DFT results

compound, space group, case, functional, remark, result
Y3Ni2Sn2, "Immm, #71", -, DFT-r2SCAN, -, "electrons per atom (filled shells, Y 4d) 2.0; band centre from the Fermi level (filled shells, Y 4d) -1.94 eV; electrons per atom (filled shells, Ni 3d) 8.8; band centre from the Fermi level (filled shells, Ni 3d) -1.93 eV; electrons per atom (filled shells, Sn 5s) 1.3; band centre from the Fermi level (filled shells, Sn 5s) -7.70 eV"
Rh2AgSn4, "R-3m, #166", -, DFT-r2SCAN, -, absorption of a small sphere in water (400 to 700 nm) 17 μm²/μm³; absorption of a small sphere in water (700 to 1350 nm) 5.5 μm²/μm³
LaCr2SiGeC, "P4mm, #99", -, DFT-HSE06, -, lowest optical phonon at the zone centre (negative if imaginary) 147.2 cm⁻¹
CsZnTiOF5, "Imma, #74", -, DFT-r2SCAN, -, formation energy -3.17 eV/atom
HgIn4P4S, "R3m, #160", -, r²SCAN + spin-orbit coupling, "The undoped crystal's own electrons and holes change the coefficient by 10 μV/K or more up to 10¹⁸ per cm³ at 900 K, and the second set's often at heavier doping and lower temperature too. Those values hang on the gap, and on giving electrons and holes the same relaxation time. r2SCAN usually makes a gap too narrow. HSE06 gives these bands a gap of 1.16 eV", "undoped conductivity over relaxation time (a, 600 K) 0.0020 ×10¹⁸ per Ω m s; undoped conductivity over relaxation time (a, 900 K) 0.044 ×10¹⁸ per Ω m s; undoped conductivity over relaxation time (c, 600 K) 0.0020 ×10¹⁸ per Ω m s; undoped conductivity over relaxation time (c, 900 K) 0.045 ×10¹⁸ per Ω m s"
Ba2Pb2YCu3O8, P2221, -, r²SCAN+U, -, volume 15.3 Å³/atom
FePt5Ag2, "I4/mmm, #139", -, DFT-r2SCAN, -, states at Fermi level with spin-orbit coupling 0.53 per eV per atom
NaAgSn2I6, R3, -, r²SCAN+rVV10, -, mean Bader charge (Na) 0.86 e; mean Bader charge (Ag) 0.42 e; mean Bader charge (Sn) 0.99 e; mean Bader charge (I) -0.54 e
PtInS4, P-1, -, r²SCAN+rVV10, -, volume 25.2 Å³/atom
SnSi7, "P-4m2, #115", +2.4% (001) biaxial strain, rSCAN, -, volume 22.3 Å³/atom
TlPbMnBr5, "C2/c, #15", -, DFT-HSE06, -, calculated least direct gap 4.17 eV; calculated band gap with spin-orbit coupling 3.48 eV
NiRh5Ga6, "C2/m, #12", -, DFT-r2SCAN, -, states at the Fermi level per eV per atom of its element (Ni 3d) 0.38; states at the Fermi level per eV per atom of its element (Rh 4d) 0.35; states at the Fermi level per eV per atom of its element (Ga 4s) 0.048; states at the Fermi level per eV per atom of its element (Ga 4p) 0.14
Cs2Li2TiSe4, "C222, #21", -, r²SCAN+rVV10, -, volume 29.8 Å³/atom
LuGaO3, "Pm-3m, #221", -, DFT-PBEsol, -, electron effective mass 0.47 m_e
Ti4GaAs, "P4/mcc, #124", -, DFT-r2SCAN, -, mean Bader basin volume (Ti) 13.9 Å³; mean Bader basin volume (Ga) 20.5 Å³; mean Bader basin volume (As) 20.7 Å³
ZnCr5Se8, C2/m, (20-1) surface, DFT-r2SCAN, -, surface energy 0.54 J/m2
Hf2PtS4Te2, "Cm, #8", -, r²SCAN+D3(BJ), -, density 7.229 g/cm³; mean distance to the nearest neighbour 2.529 Å; lattice constant a 18.62 Å; lattice constant b 3.716 Å; lattice constant c 6.215 Å; β of the conventional cell 92.12 °
Sn2VF6, "C2/m, #12", -, r²SCAN+U+rVV10, -, "electrons per atom (filled shells, F 2p) 5.6; band centre from the valence band top (filled shells, F 2p) -6.30 eV"
Sr6Si2O, "P21/c, #14", -, DFT-r2SCAN, -, electron density of states mass 2.6 m_e; effective density of conduction states at 300 K 1.1e+20 per cm³; distance to the next conduction band 0.00 eV; hole mass 2.4 m_e; hole density of states mass 3.0 m_e; effective density of valence states at 300 K 1.3e+20 per cm³
CaLiSn, "I4/mmm, #139", at the lattice parameters of CaLiBi, DFT-r2SCAN, doubtful, density of states within about 0.2 eV of the Fermi level 0.643 states/eV per atom
NaP5, "Pnma, #62", -, DFT-r2SCAN, -, shear modulus 22.2 GPa; Young's modulus 56.4 GPa; Poisson ratio 0.27; density 2.33 g/cm³; hydrostatic bulk modulus 37.9 GPa; universal anisotropy index 2.3
CsRbCaCl2Br2, "I4mm, #107", -, DFT-PBEsol, -, bulk modulus 18 GPa
Ti3SeBr7, "P3, #143", -, r²SCAN+U+rVV10, -, magnetic moment 0.27 μB/atom
TiGaSi, "Cmcm, #63", -, PET-OMat-S (machine-learned potential), -, lowest optical phonon at the zone centre (negative if imaginary) 95.98 cm⁻¹
Ti2Ga3B, "Imm2, #44", -, RPA@r²SCAN, doubtful: the cell and its end members may not have kept one structure, energy of mixing from TiB2 and TiGa2 in the P6/mmm structure 309.7 meV/atom
CaEuPBr, "R3m, #160", -, r²SCAN+U, -, Curie temperature 5.1 K; spin wave stiffness 1.2 meV Å²; exchange stiffness 0.03 pJ/m
BeAg2SiSe4, "I-4, #82", -, DFT-HSE06, -, calculated widest gap near the Fermi level 2.492 eV; calculated gap between filled and empty levels 2.492 eV
TaCo4Si5, P4/mmm, on the lattice of TaCo4Al5, optB86b-vdW, -, magnetic moment 0.16 μB/atom
(110)-oriented Ba2NiO4 surface, "I4/mmm, #139", "outermost layer a half-occupied layer of O, subsurface Ba2NiO2", DFT-r2SCAN, -, surface energy 0.66 J/m2
KAg2PS4, "I-42m, #121", -, DFT-r2SCAN, -, "rms displacement at 298 K (K, c) 0.154 Å; rms displacement at 298 K (K, perpendicular to c) 0.152 Å; rms displacement at 298 K (Ag, c) 0.253 Å; rms displacement at 298 K (Ag, perpendicular to c) 0.156 Å; rms displacement at 298 K (P, c) 0.116 Å; rms displacement at 298 K (P, perpendicular to c) 0.099 Å"
Ba2Te2Se5, Imma, -, r²SCAN+rVV10, -, "electrons per atom (filled shells, Ba 5p) 6.0; band centre from the Fermi level (filled shells, Ba 5p) -13.56 eV; electrons per atom (filled shells, Te 5s) 1.9; band centre from the Fermi level (filled shells, Te 5s) -11.82 eV; electrons per atom (filled shells, Te 5p) 3.6; electrons per atom (filled shells, Se 4p) 4.8"
Rb2Sc2InTe6, "C2/m, #12", -, r²SCAN+rVV10, -, nearest neighbours (Sc–Te) 2.91 Å; nearest neighbours (In–Te) 2.98 Å; nearest neighbours (Rb–Te) 3.61 Å